DFT results

Cu0.254Pt0.746 (Fm-3m), random alloy
functional: DFT (r2SCAN)
E$_{form}$: -0.09 eV/atom

HgI$_{6}$La$_{2}$ (P-31m)
functional: hybrid DFT (HSE06)
calculated band-gap energy: 2.42 eV

Cd$_{2}$O$_{3}$Zn (Cmc2$_{1}$)
functional: HSE06+D3
calculated band-gap energy: 1.44 eV

FeGa$_{3}$Pt$_{12}$ (P4/mmm)
functional: DFT (r2SCAN)
largest magnetic moment from the spin density integrated over an atomic sphere: 3.64 μ_B

AgF$_{6}$ScTl$_{2}$ (Fm-3m)
functional: DFT (r2SCAN)
E$_{form}$: -2.72 eV/atom

CHfTi (P4/mmm)
functional: DFT (r2SCAN)
mean atomic volume: 14.8 A^3/atom

Bi$_{2}$Se$_{4}$Sr (R-3m)
functional: r2SCAN+rVV10
ΔE$_{hull}$: 37 meV atom⁻¹
E$_{coh}$: 3.51 eV/atom
mass density: 6.60 g cm⁻³
SOC-corrected formation energy: -0.886 eV/atom

N$_{3}$TaTiV (P3)
functional: DFT (PBEsol)
lowest zone-center optical phonon frequency (negative if imaginary): 154.4 1/cm
phonon-limited basal-plane resistivity at 300 K: 31.65 μΩ·cm
phonon-limited resistivity along the c axis at 300 K: 21.95 μΩ·cm
λ$_{e}$-ph: 0.284
electron MFP at 300 K: 8.903 nm

fluorite-type NiSi$_{2}$(110) covered by rhombohedral LaAlO$_{3}$(10-14) (distorted by relaxation)
functional: r2SCAN+rVV10
remark: an idealized interface; this method failed its lab check
reciprocal of the frozen-ion interface capacitance per unit area: 0.2 m²/F
extra SiO₂-equivalent thickness with electronic screening only: 0.1 Å

Hf$_{5}$N$_{4}$Zr (C2/m)
functional: DFT (r2SCAN)
11 component of the elastic stiffness tensor in Voigt notation: 361 GPa
12 component of the elastic stiffness tensor in Voigt notation: 131 GPa
13 component of the elastic stiffness tensor in Voigt notation: 166 GPa
22 component of the elastic stiffness tensor in Voigt notation: 397 GPa
23 component of the elastic stiffness tensor in Voigt notation: 105 GPa
33 component of the elastic stiffness tensor in Voigt notation: 347 GPa

Ca8As5S (I-4)
functional: r2SCAN+rVV10
mean Bader atomic volume of calcium: 14.4 Å³
mean Bader atomic volume of arsenic: 39.2 Å³
mean Bader atomic volume of sulfur: 33.9 Å³

Te$_{4}$VZr (P2$_{1}$/m)
functional: r2SCAN+rVV10
E$_{form}$: -0.74 eV/atom